Task: estimate the DFT (r2SCAN) result for Sc4IrPt2 (space group R-3m).
Answer: formation energy relative to the convex hull 0.0 meV atom⁻¹, E_coh 6.11 eV/atom, total DOS at the Fermi energy 0.37 per eV per atom, bare Sommerfeld coefficient 6.02 mJ/(mol K²), mass density 9.42 g cm⁻³ and heat of formation with spin-orbit effects included -1.156 eV/atom

Q: What does DFT (r2SCAN) give for Ti3WAl2 (space group P4/mmm)?
A: The formation energy relative to the convex hull is 21 meV atom⁻¹, the E_coh is 5.19 eV/atom, the total DOS at the Fermi energy is 0.47 per eV per atom, the bare Sommerfeld coefficient is 6.66 mJ/(mol K²), the mass density is 6.56 g cm⁻³ and the heat of formation with spin-orbit effects included is -0.316 eV/atom.

Task: estimate the PBEsol+DMFT result for Ti3Se4 (space group C2/m) (-0.75% strain applied along the [001] axis).
Answer: electronic specific heat coefficient Cel/T 26.299 mJ/(mol K²)

Task: estimate the DFT (r2SCAN) result for CaLa5Al3 (space group P6_3/mcm).
Answer: formation energy relative to the convex hull 35 meV atom⁻¹, E_coh 3.91 eV/atom, total DOS at the Fermi energy 0.97 per eV per atom, bare Sommerfeld coefficient 20.61 mJ/(mol K²) and mass density 4.95 g cm⁻³

Task: estimate the DFT (r2SCAN) result for ordered SrSn0.5Si0.5 (space group Amm2).
Answer: formation energy relative to the convex hull 41 meV atom⁻¹, E_coh 3.51 eV/atom, total DOS at the Fermi energy 0.32 per eV per atom, bare Sommerfeld coefficient 1.52 mJ/(mol K²), mass density 4.26 g cm⁻³ and heat of formation with spin-orbit effects included -0.631 eV/atom

Q: What does a learned potential, harmonic, on a structure that the potential relaxed and DFT didn't give for Fe2O3 (space group C2/m)?
A: The edge ratio ν_high/ν_low of the lowest-lying vibrational band gap predicted by an ML potential (1 for a gapless spectrum) is 1.05, the ZPE (MLIP) is 68.0 meV atom⁻¹ and the MLIP vibrational entropy S_vib at 298 K is 93.0 J/(mol K).
Experiment gives Fe2O3 (R-3c) a standard entropy of 87.4 J/(mol K) (from free-energy function at 298.15 K).

Task: estimate the PBEsol+DMFT result for the (110) surface of CrMn2Si (space group P4/mmm) (7.9 Å film).
Answer: electronic specific heat coefficient Cel/T 19.292 mJ/(mol K²)

Task: estimate the r2SCAN+rVV10 result for ZrO2–SiO2–Y2O3 glass (65.6 mol% ZrO2, 30.2 mol% SiO2, 4.2 mol% Y2O3) (remark: a learned potential made the glass).
Answer: S_vib at room temperature 2.10 k_B per atom and zero-point energy per atom 78.3 meV atom⁻¹

Task: estimate the r2SCAN+U result for CoCrWO6 (space group P4_2nm).
Answer: phonon entropy at 50 K 4.5 J/(mol K), phonon entropy at 100 K 23.4 J/(mol K), phonon entropy at 200 K 79.2 J/(mol K), phonon entropy at 298 K 135.0 J/(mol K), phonon entropy at 600 K 263.7 J/(mol K) and phonon entropy at 1000 K 371.7 J/(mol K)

Q: What does DFT (r2SCAN) give for Sc2Ir2O7 (space group Fd-3m)?
A: The formation energy relative to the convex hull is 87 meV atom⁻¹, the E_coh is 6.02 eV/atom, the total DOS at the Fermi energy is 0.23 per eV per atom, the bare Sommerfeld coefficient is 6.1 mJ/(mol K²), the mass density is 8.14 g cm⁻³ and the heat of formation with spin-orbit effects included is -2.202 eV/atom.

Q: What does DFT (r2SCAN) give for TiAu2Zn (space group Fm-3m)?
A: The formation energy relative to the convex hull is 18 meV atom⁻¹, the E_coh is 3.63 eV/atom, the total DOS at the Fermi energy is 0.51 per eV per atom, the bare Sommerfeld coefficient is 4.80 mJ/(mol K²), the mass density is 12.99 g cm⁻³ and the heat of formation with spin-orbit effects included is -0.404 eV/atom.

Task: estimate the DFT (r2SCAN) result for Sr3Au5 (space group Cmcm).
Answer: formation energy relative to the convex hull 3 meV atom⁻¹, E_coh 3.61 eV/atom, total DOS at the Fermi energy 0.33 per eV per atom, bare Sommerfeld coefficient 6.16 mJ/(mol K²), mass density 9.84 g cm⁻³ and heat of formation with spin-orbit effects included -0.790 eV/atom

Q: What does r2SCAN+rVV10 give for Ca3Se2S (space group Immm)?
A: The phonon entropy at 50 K is 14.4 J/(mol K), the phonon entropy at 100 K is 58.8 J/(mol K), the phonon entropy at 200 K is 138.0 J/(mol K), the phonon entropy at 298 K is 192.6 J/(mol K), the phonon entropy at 600 K is 294.0 J/(mol K) and the phonon entropy at 1000 K is 369.6 J/(mol K).

Task: estimate the DFT (r2SCAN) result for Mg2ZrPt3 (space group P4/mmm).
Answer: formation energy relative to the convex hull 57 meV atom⁻¹, E_coh 5.31 eV/atom, total DOS at the Fermi energy 0.35 per eV per atom, bare Sommerfeld coefficient 4.92 mJ/(mol K²), mass density 12.25 g cm⁻³ and heat of formation with spin-orbit effects included -0.922 eV/atom

Q: What does DFT (r2SCAN) give for CaHf2Ir2 (space group I4/mmm)?
A: The formation energy relative to the convex hull is 9 meV atom⁻¹, the E_coh is 6.64 eV/atom, the total DOS at the Fermi energy is 0.66 per eV per atom, the bare Sommerfeld coefficient is 7.80 mJ/(mol K²), the mass density is 11.83 g cm⁻³ and the heat of formation with spin-orbit effects included is -0.836 eV/atom.

Task: estimate the DFT (r2SCAN) result for ordered AuIn0.5Ga1.5 (space group P-4m2).
Answer: formation energy relative to the convex hull 23 meV atom⁻¹, E_coh 3.18 eV/atom, total DOS at the Fermi energy 0.30 per eV per atom, bare Sommerfeld coefficient 2.10 mJ/(mol K²), mass density 9.83 g cm⁻³ and heat of formation with spin-orbit effects included -0.247 eV/atom

Task: estimate the DFT (r2SCAN) result for Sc2CSe (space group P6_3/mmc).
Answer: formation energy relative to the convex hull 0.0 meV atom⁻¹, E_coh 5.94 eV/atom, total DOS at the Fermi energy 0.05 per eV per atom, bare Sommerfeld coefficient 0.48 mJ/(mol K²) and mass density 4.59 g cm⁻³

Q: What does DFT (r2SCAN) give for Ca3ZnGa (space group Cmcm)?
A: The formation energy relative to the convex hull is 31 meV atom⁻¹, the E_coh is 2.43 eV/atom, the total DOS at the Fermi energy is 0.58 per eV per atom, the bare Sommerfeld coefficient is 6.85 mJ/(mol K²) and the mass density is 3.05 g cm⁻³.

Q: What does DFT (r2SCAN) give for Ru3Al2B2 (space group Cmmm)?
A: The Cv (T = 50 K) is 19.6 J/(mol K), the Cv (T = 100 K) is 60.9 J/(mol K), the Cv (T = 200 K) is 116.2 J/(mol K), the Cv (T = 298 K) is 141.4 J/(mol K), the Cv (T = 600 K) is 164.5 J/(mol K) and the Cv (T = 1000 K) is 170.8 J/(mol K).

Task: estimate the r2SCAN, quasi-harmonic to first order, at constant pressure, with the electrons' part, if any result for MnPd2 (space group Pnma).
Answer: constant-pressure heat capacity Cp at room temperature computed with the r2SCAN functional 73.8 J/(mol K)

Task: estimate the DFT (r2SCAN) result for LaRhPtGa2 (space group P4/nmm).
Answer: formation energy relative to the convex hull 92 meV atom⁻¹, E_coh 5.08 eV/atom, total DOS at the Fermi energy 0.75 per eV per atom, bare Sommerfeld coefficient 8.85 mJ/(mol K²), mass density 9.98 g cm⁻³ and heat of formation with spin-orbit effects included -0.922 eV/atom

Task: estimate the a learned potential, harmonic, on a structure that the potential relaxed and DFT didn't result for orthorhombic Gd2TiO5.
Answer: edge ratio ν_high/ν_low of the lowest-lying vibrational band gap predicted by an ML potential (1 for a gapless spectrum) 1.09, ZPE (MLIP) 63.9 meV atom⁻¹ and MLIP vibrational entropy S_vib at 298 K 162.4 J/(mol K)

Q: What does DFT (r2SCAN) give for V2Rh3Pt4 (space group C2/m)?
A: The formation energy relative to the convex hull is 40 meV atom⁻¹, the E_coh is 5.79 eV/atom, the total DOS at the Fermi energy is 0.95 per eV per atom, the bare Sommerfeld coefficient is 20.25 mJ/(mol K²), the mass density is 15.46 g cm⁻³ and the heat of formation with spin-orbit effects included is -0.410 eV/atom.

Task: estimate the PBEsol+DMFT at 600 K with a fixed double counting result for Ni3In2S2 (space group R-3m).
Answer: percentage of magnetic-ion-derived states at the poorer edge of the DMFT gap Eg, reported as 0 if Eg is zero or set by a wide band 0.00 % and electronic heat capacity coefficient by DMFT 7.07 mJ/(mol K²)